First-principles data

Formula	Symmetry	experimental value	Theory	Calculated band gap [eV]
NaNbO2	P6_3/mmc	-	PBE0@PBE	2.8
AgBiTe2	R-3m	AgBiTe2 (rocksalt (B1), Fm-3m): band gap 0.3 eV	r²SCAN+D4	0.1
geikielite (MgTiO3)	R-3	band gap 3.7 eV (298 K)	GGA-PBE	3.6
La5Sc3O12	P-1	-	HSE	5.6
HeK4ZnAs2	R-3m	-	r²SCAN	1.5
Ba4HfTi3O12	Cm	-	r²SCANh	3.8
SO3I2Cl	P-1	-	HSE06+D3	1.4
Mg2NbN3	Cmc2_1	-	r²SCAN	3.1